Computed values

rhombohedral La7RuBr12 (space group R-3, #148) / r2SCAN+rVV10 shifted to the HSE06 gap / calculated onset–gap separation (E_onset − E_gap) 0.01 eV / direct absorption edge (α = 10 μm⁻¹) 0.52 eV / direct optical absorption coefficient α at λ = 589 nm 11 per μm / maximum theoretical PV efficiency for a 0.5-micrometer-thick absorber (direct absorption only) 11.7 %
monoclinic K2Cu2PaSe4 (space group C2/m, #12) / r2SCAN+rVV10 shifted to the HSE06 gap / calculated onset–gap separation (E_onset − E_gap) 0.49 eV / direct absorption edge (α = 10 μm⁻¹) 3.17 eV / direct optical absorption coefficient α at λ = 589 nm 0.53 per μm / maximum theoretical PV efficiency for a 0.5-micrometer-thick absorber (direct absorption only) 16.9 %
monoclinic Rb2Ba3Cu2Sb2S10 (space group C2/m, #12) / r2SCAN+rVV10 shifted to the HSE06 gap / calculated onset–gap separation (E_onset − E_gap) 0.07 eV / direct absorption edge (α = 10 μm⁻¹) 2.78 eV / direct optical absorption coefficient α at λ = 589 nm 0.00 per μm / maximum theoretical PV efficiency for a 0.5-micrometer-thick absorber (direct absorption only) 13.9 %
monoclinic Cs2BaThSe4 (space group P2/m, #10) / r2SCAN+rVV10 shifted to the HSE06 gap / calculated onset–gap separation (E_onset − E_gap) 0.58 eV / direct absorption edge (α = 10 μm⁻¹) 3.44 eV / direct optical absorption coefficient α at λ = 589 nm 0.00 per μm / maximum theoretical PV efficiency for a 0.5-micrometer-thick absorber (direct absorption only) 3.7 %
trigonal BaCa2Te3 (space group P-3m1, #164) / r2SCAN+rVV10 shifted to the HSE06 gap / calculated onset–gap separation (E_onset − E_gap) 0.88 eV / direct absorption edge (α = 10 μm⁻¹) 3.13 eV / direct optical absorption coefficient α at λ = 589 nm 0.00 per μm / maximum theoretical PV efficiency for a 0.5-micrometer-thick absorber (direct absorption only) 3.0 %
CeCdAsO (space group P4/nmm) / r2SCAN shifted to the HSE06 gap / calculated onset–gap separation (E_onset − E_gap) 0.11 eV / direct absorption edge (α = 10 μm⁻¹) 2.70 eV / direct optical absorption coefficient α at λ = 589 nm 8.3 per μm / maximum theoretical PV efficiency for a 0.5-micrometer-thick absorber (direct absorption only) 23.1 %
monoclinic Na3CeNp2Se6 (space group C2/m, #12) / r2SCAN+rVV10 shifted to the HSE06 gap / calculated onset–gap separation (E_onset − E_gap) 0.56 eV / direct absorption edge (α = 10 μm⁻¹) 2.35 eV / direct optical absorption coefficient α at λ = 589 nm 0.98 per μm / maximum theoretical PV efficiency for a 0.5-micrometer-thick absorber (direct absorption only) 15.9 %
Ba2GeTe2Se2 (space group P21/m) / r2SCAN+rVV10 shifted to the HSE06 gap / calculated onset–gap separation (E_onset − E_gap) 0.51 eV / direct absorption edge (α = 10 μm⁻¹) 2.56 eV / direct optical absorption coefficient α at λ = 589 nm 1.2 per μm / maximum theoretical PV efficiency for a 0.5-micrometer-thick absorber (direct absorption only) 20.8 %
orthorhombic Cs5P2Br2 (space group Cmce, #64) / r2SCAN+rVV10 shifted to the HSE06 gap / calculated onset–gap separation (E_onset − E_gap) 1.73 eV / direct absorption edge (α = 10 μm⁻¹) 2.77 eV / direct optical absorption coefficient α at λ = 589 nm 0.00 per μm / maximum theoretical PV efficiency for a 0.5-micrometer-thick absorber (direct absorption only) 2.4 %
monoclinic Rb2Ce2ZrSe6 (space group C2/m, #12) / r2SCAN+rVV10 shifted to the HSE06 gap / calculated onset–gap separation (E_onset − E_gap) 0.31 eV / direct absorption edge (α = 10 μm⁻¹) 4.63 eV / direct optical absorption coefficient α at λ = 589 nm 0.00 per μm / maximum theoretical PV efficiency for a 0.5-micrometer-thick absorber (direct absorption only) 4.6 %
monoclinic YAuGeTe3 (space group P2_1/m, #11) / r2SCAN+rVV10 shifted to the HSE06 gap / calculated onset–gap separation (E_onset − E_gap) 0.18 eV / direct absorption edge (α = 10 μm⁻¹) 1.70 eV / direct optical absorption coefficient α at λ = 589 nm 32 per μm / maximum theoretical PV efficiency for a 0.5-micrometer-thick absorber (direct absorption only) 24.1 %
monoclinic Tl2Rh2PuO6 (space group C2/m, #12) / r2SCAN shifted to the HSE06 gap / calculated onset–gap separation (E_onset − E_gap) 0.27 eV / direct absorption edge (α = 10 μm⁻¹) 1.71 eV / direct optical absorption coefficient α at λ = 589 nm 9.5 per μm / maximum theoretical PV efficiency for a 0.5-micrometer-thick absorber (direct absorption only) 23.0 %
Rb2PbO2 (space group P-1) / r2SCAN+rVV10 shifted to the HSE06 gap / calculated onset–gap separation (E_onset − E_gap) 0.46 eV / direct absorption edge (α = 10 μm⁻¹) 3.49 eV / direct optical absorption coefficient α at λ = 589 nm 0.00 per μm / maximum theoretical PV efficiency for a 0.5-micrometer-thick absorber (direct absorption only) 3.1 %
trigonal RbKTl2Te2 (space group P-3m1, #164) / r2SCAN shifted to the HSE06 gap + spin-orbit coupling / calculated onset–gap separation (E_onset − E_gap) 0.10 eV / direct absorption edge (α = 10 μm⁻¹) 1.94 eV / direct optical absorption coefficient α at λ = 589 nm 20 per μm / maximum theoretical PV efficiency for a 0.5-micrometer-thick absorber (direct absorption only) 29.4 %
monoclinic Tl2Rh2SnO6 (space group C2/m, #12) / r2SCAN shifted to the HSE06 gap / calculated onset–gap separation (E_onset − E_gap) 0.24 eV / direct absorption edge (α = 10 μm⁻¹) 2.66 eV / direct optical absorption coefficient α at λ = 589 nm 0.36 per μm / maximum theoretical PV efficiency for a 0.5-micrometer-thick absorber (direct absorption only) 16.6 %
NiGeIrO6 (space group P-31c) / r2SCAN+U shifted to the HSE06 gap / calculated onset–gap separation (E_onset − E_gap) 0.08 eV / direct absorption edge (α = 10 μm⁻¹) 1.68 eV / direct optical absorption coefficient α at λ = 589 nm 45 per μm / maximum theoretical PV efficiency for a 0.5-micrometer-thick absorber (direct absorption only) 29.8 %
BaAg2GeSe2S2 (space group Fmm2) / r2SCAN+rVV10 shifted to the HSE06 gap / calculated onset–gap separation (E_onset − E_gap) 1.26 eV / direct absorption edge (α = 10 μm⁻¹) 2.99 eV / direct optical absorption coefficient α at λ = 589 nm 0.064 per μm / maximum theoretical PV efficiency for a 0.5-micrometer-thick absorber (direct absorption only) 5.8 %
rhombohedral K3Ag3P2 (space group R-3m, #166) / r2SCAN+rVV10 shifted to the HSE06 gap / calculated onset–gap separation (E_onset − E_gap) 0.02 eV / direct absorption edge (α = 10 μm⁻¹) 2.25 eV / direct optical absorption coefficient α at λ = 589 nm 6.9 per μm / maximum theoretical PV efficiency for a 0.5-micrometer-thick absorber (direct absorption only) 27.8 %
KAgPuS3 (space group P21/m) / r2SCAN+rVV10 shifted to the HSE06 gap / calculated onset–gap separation (E_onset − E_gap) 0.00 eV / direct absorption edge (α = 10 μm⁻¹) 1.91 eV / direct optical absorption coefficient α at λ = 589 nm 13 per μm / maximum theoretical PV efficiency for a 0.5-micrometer-thick absorber (direct absorption only) 29.6 %
Ba3Sb2 (space group I-42d) / r2SCAN+rVV10 shifted to the HSE06 gap / calculated onset–gap separation (E_onset − E_gap) 0.19 eV / direct absorption edge (α = 10 μm⁻¹) 1.91 eV / direct optical absorption coefficient α at λ = 589 nm 23 per μm / maximum theoretical PV efficiency for a 0.5-micrometer-thick absorber (direct absorption only) 16.9 %
hexagonal tungsten diselenide (space group P-6m2, #187) / r2SCAN shifted to the HSE06 gap + spin-orbit coupling / calculated onset–gap separation (E_onset − E_gap) 0.24 eV / direct absorption edge (α = 10 μm⁻¹) 2.22 eV / direct optical absorption coefficient α at λ = 589 nm 6.7 per μm / maximum theoretical PV efficiency for a 0.5-micrometer-thick absorber (direct absorption only) 24.0 %
monoclinic Ba2Ag2USe5 (space group C2/m, #12) / r2SCAN+rVV10 shifted to the HSE06 gap / calculated onset–gap separation (E_onset − E_gap) 0.38 eV / direct absorption edge (α = 10 μm⁻¹) 2.94 eV / direct optical absorption coefficient α at λ = 589 nm 0.00 per μm / maximum theoretical PV efficiency for a 0.5-micrometer-thick absorber (direct absorption only) 12.3 %
orthorhombic EuYAgTe3 (space group Cmcm, #63) / r2SCAN+rVV10 shifted to the HSE06 gap / calculated onset–gap separation (E_onset − E_gap) 0.23 eV / direct absorption edge (α = 10 μm⁻¹) 3.25 eV / direct optical absorption coefficient α at λ = 589 nm 5.2 per μm / maximum theoretical PV efficiency for a 0.5-micrometer-thick absorber (direct absorption only) 26.3 %
orthorhombic Cs2Pb2Br5F (space group Amm2, #38) / r2SCAN shifted to the HSE06 gap + spin-orbit coupling / calculated onset–gap separation (E_onset − E_gap) 0.10 eV / direct absorption edge (α = 10 μm⁻¹) 2.87 eV / direct optical absorption coefficient α at λ = 589 nm 2.6 per μm / maximum theoretical PV efficiency for a 0.5-micrometer-thick absorber (direct absorption only) 25.4 %
monoclinic InSe2 (space group C2/m, #12) / r2SCAN+rVV10 shifted to the HSE06 gap / calculated onset–gap separation (E_onset − E_gap) 0.82 eV / direct absorption edge (α = 10 μm⁻¹) 1.94 eV / direct optical absorption coefficient α at λ = 589 nm 14 per μm / maximum theoretical PV efficiency for a 0.5-micrometer-thick absorber (direct absorption only) 13.1 %
NiMnI4 (space group R-3m) / r2SCAN+U+rVV10 shifted to the HSE06 gap / calculated onset–gap separation (E_onset − E_gap) 0.39 eV / direct absorption edge (α = 10 μm⁻¹) 3.03 eV / direct optical absorption coefficient α at λ = 589 nm 0.00 per μm / maximum theoretical PV efficiency for a 0.5-micrometer-thick absorber (direct absorption only) 10.3 %
BaTeS3 (space group Pna21) / r2SCAN+rVV10 shifted to the HSE06 gap / calculated onset–gap separation (E_onset − E_gap) 0.10 eV / direct absorption edge (α = 10 μm⁻¹) 2.51 eV / direct optical absorption coefficient α at λ = 589 nm 1.0 per μm / maximum theoretical PV efficiency for a 0.5-micrometer-thick absorber (direct absorption only) 20.3 %
monoclinic Tl3Pr2TmTe6 (space group C2/m, #12) / r2SCAN+rVV10 shifted to the HSE06 gap (remark: 4f levels left out) / calculated onset–gap separation (E_onset − E_gap) 1.22 eV / direct absorption edge (α = 10 μm⁻¹) 2.66 eV / direct optical absorption coefficient α at λ = 589 nm 0.30 per μm / maximum theoretical PV efficiency for a 0.5-micrometer-thick absorber (direct absorption only) 6.8 %
orthorhombic Pr3NS3 (space group Pnma, #62) / r2SCAN shifted to the HSE06 gap (remark: 4f levels left out) / calculated onset–gap separation (E_onset − E_gap) 0.61 eV / direct absorption edge (α = 10 μm⁻¹) 3.17 eV / direct optical absorption coefficient α at λ = 589 nm 0.00 per μm / maximum theoretical PV efficiency for a 0.5-micrometer-thick absorber (direct absorption only) 9.4 %
triclinic C4H2N3S2 (space group P-1, #2) / r2SCAN+rVV10 shifted to the HSE06 gap / calculated onset–gap separation (E_onset − E_gap) 0.15 eV / direct absorption edge (α = 10 μm⁻¹) 1.12 eV / maximum theoretical PV efficiency for a 0.5-micrometer-thick absorber (direct absorption only) 25.0 %
orthorhombic RbGe2Br5 (space group Cmcm, #63) / r2SCAN+rVV10 shifted to the HSE06 gap / calculated onset–gap separation (E_onset − E_gap) 0.05 eV / direct absorption edge (α = 10 μm⁻¹) 2.29 eV / direct optical absorption coefficient α at λ = 589 nm 0.00 per μm / maximum theoretical PV efficiency for a 0.5-micrometer-thick absorber (direct absorption only) 17.5 %
orthorhombic ordered Cd0.5Zn0.5Se (space group Pmn2_1, #31) / r2SCAN+rVV10 shifted to the HSE06 gap / calculated onset–gap separation (E_onset − E_gap) 0.14 eV / direct absorption edge (α = 10 μm⁻¹) 3.42 eV / direct optical absorption coefficient α at λ = 589 nm 2.6 per μm / maximum theoretical PV efficiency for a 0.5-micrometer-thick absorber (direct absorption only) 22.3 %